Task: estimate the DFT (PBEsol) result for the (110) surface of Co4PtNi4 [I4/mmm] (d_slab = 5.3 Å).
Answer: surface energy σ 3.0 J m⁻²